Calculations on ordered Sr0.25Ca0.75VO3 (space group Pm) with r2SCAN+U (remark: without LO-TO splitting) yield a maximum zone-center phonon frequency (no LO-TO splitting) of 782 cm^-1.
With r2SCAN, we obtain for MgCu4ZnIn2 (space group P4/mmm) a C11 of 179 GPa, a C12 of 35.3 GPa, a C13 of 92.2 GPa, a C33 of 121 GPa, a C44 of 71.1 GPa and a C66 of 15.2 GPa.
With r2SCAN+rVV10, we obtain for GeSbTe3 (space group R-3) a closest Ge–Ge contact distance of 2.40 angstrom, a minimum Ge–Te interatomic distance of 2.60 angstrom and a minimum Sb–Te interatomic distance of 3.10 angstrom.
With r2SCAN, we obtain for Ca2P3PtZn2 (space group P63/mmc) a heat of formation of -0.99 eV per atom.
With HSE06, we obtain for Hf6RuMo11O48 (space group Cm) a calculated bandgap of 2.54 eV.
With r2SCAN+rVV10 with HSE06 band edges, we obtain for a neodymium dopant on a cadmium site in ordered Mg0.25Cd0.75Te (space group P-43m) (in the growth environment that most promotes this defect) a formation energy in the +1 charge state with the Fermi level at the valence band maximum of 0.17 eV, a formation energy in the 0 charge state with the Fermi level at the valence band maximum of 2.14 eV and a formation energy in the -1 charge state with the Fermi level at the valence band maximum of 4.50 eV.
With r2SCAN, we obtain for N12OP6Zn4 (space group I-43m) an average volume of zinc atoms by Bader partitioning of 11.7 Å³, an average volume of phosphorus atoms by Bader partitioning of 3.3 Å³, an average volume of oxygen atoms by Bader partitioning of 16.7 Å³ and an average volume of nitrogen atoms by Bader partitioning of 14.6 Å³.
With r2SCAN+SOC, we obtain for CrMo2Rh9 (space group P4/mmm) a mL(Mo) with spins along the c direction of -0.011 Bohr magnetons and a Mo orbital moment for magnetization along the a axis of -0.008 Bohr magnetons.
Calculations on Au4BiInSn2 (space group I4/mmm) with r2SCAN yield a bismuth 6p density of states at the Fermi energy per eV per bismuth atom of 0.55.
With r2SCAN with HSE06 band edges, we obtain for interstitial Zn in HgZn2S3 (space group Fdd2) (in the growth that favours it most) a formation energy in the +2 charge state with the Fermi level at the valence band maximum of -0.28 eV and a formation energy in the 0 charge state with the Fermi level at the valence band maximum of 3.72 eV.
With r2SCAN+rVV10, we obtain for AlAsS4 (space group I222) a heat of formation of -0.50 eV per atom.
With HSE06, we obtain for Ni5Pd (space group R32) a softest optical mode frequency at q = 0 (negative if unstable) of 107.9 cm^-1.
Calculations on a selenium-site vacancy in Cu2HgSe2SnTe2 (space group C2) (in the growth environment that most promotes this defect) with r2SCAN+rVV10 with HSE06 band edges yield a formation energy with the Fermi level at midgap of 0.90 eV.
With r2SCAN, we obtain for TbAu3In2 (space group P63/mmc) a median-to-maximum ratio of the plasma frequencies along the three principal axes of 1, a solar absorption efficiency of a flat surface of 31 %, a light transmittance τv of a layer of thickness 10 nm under daylight illumination of 17 %, a Q_LSP (−ε′/ε″) at 633 nm of 0.60, a power reflection coefficient at 633 nm of 71 % and a variation of reflectance R with polarisation at 633 nm of 3 points.
Calculations on an oxygen-site vacancy in Nd2O5S2Ti2 (space group I4/mmm) (8g site at (0, 0.5, 0.1)) with r2SCAN with HSE06 band edges (remark: further charges may be stable; 4f levels left out) yield a trap level Et − Ev (0/2+) of 1.67 eV and a trap depth Ec − Et (0/2+) of 0.36 eV.
Calculations on Gd2OSe2 (space group Pnma) with r2SCAN yield a minimum Gd–O interatomic distance of 2.26 angstrom and a minimum Gd–Se interatomic distance of 2.83 angstrom.